When InAlN2 (space group No. 33) is calculated with DFT-r2SCAN, the volume per atom is 13 Å³ per atom.

When Ca4Ga3Si (space group No. 25) is calculated with DFT-r2SCAN, the color coordinate L* is 75, the a* is -2, the b* is 10 and the CIELAB chroma C* is 11.

We ran DFT-PBEsol on CuPbAsO4 (space group No. 2) (biaxial ε∥ = +1.5%, (001) plane) and found that its lowest q = 0 optical phonon frequency ν_opt (minus sign if imaginary) is 45.62 cm⁻¹, its average high-frequency dielectric constant is 4.763 and its zero-frequency electronic refractive index (directional average) is 2.182.

When Ag2HgSiSe2S2 (space group No. 31) is calculated with r²SCAN+rVV10, the volume per atom is 24 Å³ per atom.

We ran HSE06 + spin-orbit coupling on holes in Na2Si2O5 (space group P21/c) (remark: The holes are so heavy that they may hop rather than move in bands, which the calculation assumes) and found that its S (900 K, doping 1e+18 cm⁻³) is 861 μV/K, its S (900 K, doping 1e+19 cm⁻³) is 663 μV/K, its S (900 K, doping 1e+20 cm⁻³) is 464 μV/K and its S (900 K, doping 1e+21 cm⁻³) is 265 μV/K.

When 1T-palladium disulfide is calculated with DFT-r2SCAN, the net spin moment is 0.0 μB per atom.

We ran r²SCAN+rVV10 on the AuIn2(111)–PtSe2 monolayer interface and found that its work of separation without relaxation is 0.616 J m⁻², its sheet-to-surface distance is 2.552 angstrom, its WF of the contact is 4.221 eV and its vacuum level shift on adding the 2D layer is 0.626 eV.

We ran DFT-r2SCAN on LiAu3Sn4 (space group No. 186) and found that its calculated band-gap energy (incl. SOC) is 0.00 eV.

When Mn5Ga (space group Cmmm) is calculated with DFT-r2SCAN, the imaginary part of the interband dielectric function averaged over 800–2500 nm is 34.3, the spectrally averaged (700–1350 nm) volume-normalised absorption of a small nanosphere in water is 7.9 μm² per μm³ and the spectrally averaged (400–700 nm) volume-normalised absorption of a small nanosphere in water is 17.5 μm² per μm³.

We ran DFT-PBEsol on CuGaSe2 (copper gallium selenide) (space group No. 156) and found that its formation energy from the elements is -0.4 eV per atom. As measured, CuGaSe2 (I-42d) has a formation enthalpy of -316.6 kJ/mol.

We ran DFT-HSE06 on a neutral Sn vacancy in a sheet of TiSnS3Se (36-atom cell) and found that its calculated max. energy gap near EF is 0.798 eV and its calculated energy separation between the highest filled and lowest empty states is 0.798 eV.

We ran DFT-r2SCAN on Sr2CuZn2Sb3 (space group P63/mmc) (at 0.5 GPa) and found that its volume per atom is 27 Å³ per atom.